## AlAgF6 (R-3)
PET-OMAD-S (machine-learned potential) results
volume of the conventional unit cell (hexagonal axes, Z = 3): 291.6 Å³

## Al4B2N3P3 (P3m1)
rev-vdW-DF2 results
conventional cell volume (Z = 1): 148.9 Å³

## C54 TiGe2 (Fddd)
MACE-MPA-0 (machine-learned potential) results
cell volume V: 385.1 Å³
number of formula units Z: 8

## In6AlGaPtO8 (F-43m)
LDA results
unit cell volume: 963.9 Å³
number of atoms in the cell: 68

## TlSe-type TlS
r2SCAN results
unit-cell volume: 428.0 Å³
number of formula units Z: 8
volume per atom: 26.75 Å³

## Ge2N2O (Cc)
r2SCAN+D3(BJ)-ATM results
cell volume V (Z = 4): 262.7 Å³

## LiNbO3-type MgTiO3 (R3c)
r2SCANh results
cell volume V (hexagonal axes): 303.0 Å³
number of formula units Z: 6

## BeCd3Se4 (I-42m)
r2SCAN results
unit cell volume (Z = 2): 405.6 Å³

## Ti6N (Cmmm)
HSE12 results
cell volume: 209.7 Å³
number of atoms in the cell: 14

## LiMnCoNi (F-43m)
PBE results
volume of the unit cell (16 atoms): 176.2 Å³

## Fe2Sb (P4/nmm)
r2SCAN results
cell volume V (6 atoms): 97.86 Å³

## V3Mn3GeSi2 (Ima2)
PBE results
unit cell volume (Z = 4): 457.2 Å³

## AgCu2AsTe4 (I-42m)
r2SCAN+D3(BJ) results
cell volume: 439.4 Å³
number of atoms in the cell: 16
volume per atom: 27.46 Å³

## CrIr2 (I4/mmm)
PBEsol results
volume of the unit cell (Z = 2): 78.99 Å³

## La6In5Bi (Immm)
r2SCAN results
cell volume V (Z = 2): 743.3 Å³

## YRuAl (Pnma)
r2SCAN results
unit-cell volume: 227.0 Å³
number of atoms in the cell: 12

## ZrCuPb2 (P4/nmm)
PBE results
unit-cell volume (8 atoms): 177.1 Å³
volume per atom: 22.14 Å³

## L11 PtCo (R-3m)
MACE-MPA-0 (machine-learned potential) results
conventional cell volume (hexagonal axes, Z = 3): 82.25 Å³

## Cd5SSe2Te2 (R3m)
PBEsol results
unit cell volume (hexagonal axes): 706.7 Å³
number of formula units Z: 3

## Sr2Sb (I4/mmm)
PBEsol results
unit cell volume (Z = 4): 432.1 Å³

## Nb16Sn5C12 (P-6m2)
r2SCAN+rVV10 results
conventional cell volume (Z = 1): 455.4 Å³
volume per atom: 13.80 Å³

## Mg5Se4S (R-3m)
r2SCAN results
cell volume (hexagonal axes): 597.0 Å³
number of formula units Z: 3

## RbIr2As2 (I4/mmm)
HSEsol results
cell volume (10 atoms): 219.2 Å³

## RbCsI2O6 (Pm)
LDA results
volume of the conventional unit cell: 176.2 Å³
number of formula units Z: 1